compound, space group, functional, "relative temperature coefficient of the electron-phonon resistivity, d(ln ρ)/dT, at 300 K [% per K]"
perovskite LiNiH3, -, PBEsol, 0.64
TaW3B4, Pmm2, PBEsol, 0.41
Ti2SnC MAX phase, P63/mmc, PBEsol, 0.42
Zr3CdN, Pm-3m, PBEsol, 0.37